[r²SCAN] CrNiPt2 [I4/mmm]: Bader partial charge averaged over Cr sites = 1.12 e, Bader partial charge averaged over Ni sites = 0.25 e, Bader partial charge averaged over Pt sites = -0.69 e
[r2SCAN+rVV10] a-Ga2O3–In2O3–ZnO (46.7 mol% Ga2O3, 40.2 mol% In2O3, 13.1 mol% ZnO) (remark: a learned potential made the glass): 300 K min. thermal conductivity (Cahill-Pohl) = 0.93 W m⁻¹ K⁻¹, Cahill-Pohl minimum thermal conductivity at high temperature = 1.0 W m⁻¹ K⁻¹, longitudinal wave velocity = 4.97 km s⁻¹, shear-wave velocity VS = 2.57 km s⁻¹
[r²SCAN] InRhIrO6 [P-31c, No. 163]: N(EF) including spin-orbit coupling = 0.25 per eV per atom
[r²SCAN] HfTi2Fe9 [R-3m, No. 166]: Hf 5d contribution to N(EF) in states per eV per Hf atom = 0.33, Ti 3d contribution to N(EF) in states per eV per Ti atom = 0.41, Fe 3d contribution to N(EF) in states per eV per Fe atom = 0.26
[HSE] KGaTe2 [I4/mcm, No. 140]: lowest zone-center optical phonon frequency (negative if imaginary) = 59.30 cm-1
[HSE06+D3] tetragonal silver gallium sulfide (remark: of the electrons alone, at long wavelengths): n = 2.40, birefringence = 0.0617; vs experiment: refractive index 2.4 (chalcopyrite), size of the birefringence 0.053 (single crystal, negative uniaxial)
[r²SCAN] apatite-type Ba5V3O12F, temperature: 300 K: lattice thermal conductivity = 1.2 W m⁻¹ K⁻¹, kL (no isotope scattering) = 1.2 W m⁻¹ K⁻¹, lattice thermal conductivity κL for 100 nm grains = 0.96 W m⁻¹ K⁻¹, lattice thermal diffusivity = 0.64 mm²/s, constant-volume volumetric heat capacity ρc_v = 1.85 MJ/(m³ K), Cv-weighted anharmonic phonon linewidth as % of frequency = 5.6
[r²SCAN] Mg3ZnSi2 [Pn-3m]: cell volume per atom = 20.1 Å3/atom
[PBE0] MgCN2 (magnesium cyanamide) [R-3m, No. 166]: calculated bandgap = 5.93 eV
[r²SCAN] Zr8FeCoZn2 [I4/mmm]: average DOS within approximately ±0.4 eV of the Fermi level = 0.768 states/eV per atom, spin polarization around the Fermi energy = -13.77 %, Voigt–Reuss–Hill shear modulus = 49.38 GPa, modulus of elasticity (Hill average) = 128.7 GPa, c11 = 161.2 GPa, c12 = 88.87 GPa
[r2SCAN+rVV10] RbLuZnS3 [Cmcm, No. 63]: stiffness coefficient c44 = 9.2 GPa, stiffness coefficient c55 = 34.4 GPa, stiffness coefficient c66 = 21.3 GPa
[r2SCAN+rVV10] K2Hf3Pd9As3P4 [P-6, No. 174]: incompressibility = 125 GPa